Simulation summary

formula, symmetry, case, theory, calculated optical gap E_opt [eV]
monoclinic CeWO4Cl, Pc, on the r2SCAN+U structure, "r2SCAN+U with independent particles and HSE06's gap, where absorption reaches 1 per μm", 3.14